DFT results

Within r2SCAN+U, the (011̄2) face of ilmenite-type MnNiO₃ (outermost layer O, subsurface O and Ni) is found to have an occupied surface-state energy relative to the VBM of 0.29 eV, an unoccupied surface-state position below the conduction band edge of 0.41 eV and a directionally averaged tensile surface stress of 0.3 N/m.

Within HSE06 hybrid DFT, C12H14Cl2I4N2Pb (P21/c) is found to have a theoretical band-gap energy of 2.85 eV.

Na2Mg2US6 (C2/m) was studied in r2SCAN meta-GGA, where its hole effective mass along the b axis equals 0.60 m0, its hole effective mass along a direction 12° from [101] equals 1.9 m0 and its hole effective mass along a direction 16° from [101̄] equals 7.5 m0.

MgRhGa2 (P21/c) was studied in r2SCAN meta-GGA, where its bulk elastic modulus equals 105 GPa.

Within r2SCAN meta-GGA, InLaBa₃O₆ (R3̄c) is found to have a principal EFG component V_zz at the Ba site of 8.41 ×10²¹ V/m², an asymmetry parameter of the electric field gradient at Ba of 0.28, a Ba NQCC (absolute value) of 48.0 MHz, a highest nuclear quadrupole resonance frequency of barium of 24.3 MHz, a principal EFG component V_zz at the La site of -31.7 ×10²¹ V/m² and an asymmetry parameter of the electric field gradient at La of 0.00.

Electron transport in InHgCuTe₃ (Cm) was studied in r2SCAN with spin–orbit coupling (remark: The undoped crystal's own electrons and holes change the coefficient by 10 μV/K or more up to 10¹⁸ per cm³ at 300 K, up to 10¹⁸ at 600 K and up to 10¹⁹ at 900 K, and the second set's often at heavier doping and lower temperature too. Those values hang on the gap, and on giving electrons and holes the same relaxation time. r2SCAN usually makes a gap too narrow. HSE06 gives these bands a gap of 0.34 eV), where its (S²σ/τ)_max at T = 300 K equals 3.8 ×10¹⁰ W/(m K² s), its (S²σ/τ)_max at T = 600 K equals 16 ×10¹⁰ W/(m K² s) and its (S²σ/τ)_max at T = 900 K equals 33 ×10¹⁰ W/(m K² s).

CuCo₂Y₂ (Immm) (lattice fixed to that of Y₂Ir₂Cu) was studied in PBEsol+SOC, where its density of electronic states g(E) within roughly 0.2 eV on either side of the Fermi level equals 0.906 states/eV per atom, its maximum spin magnetic moment on a single atom equals 0.306 μB and its largest magnitude of the atomic orbital moment μ_L equals 0.029 μB.

Within BEEF-vdW, GaInSb₂Se₂Te₄ (Pm) is found to have a formation energy per atom of -0.21 eV/atom.